First-principles data

DFT-r2SCAN predicts that tetragonal SrCo2Sb2 (I4/mmm, #139) has a real relative permittivity (n² − k²) at 633 nm of 0.24 and an imaginary permittivity ε″ at 633 nm of 13.
DFT-r2SCAN gives tetragonal Mg2ZrTi (P4mm, #99) a real relative permittivity (n² − k²) at 633 nm of -5.0 and an imaginary permittivity ε″ at 633 nm of 28.
DFT-r2SCAN gives cubic Sc7Hf (Fm-3m, #225) a real relative permittivity (n² − k²) at 633 nm of -4.8 and an imaginary permittivity ε″ at 633 nm of 13.
DFT-r2SCAN gives YPd5Sn (P4/mmm) a real relative permittivity (n² − k²) at 633 nm of -0.21 and an imaginary permittivity ε″ at 633 nm of 29.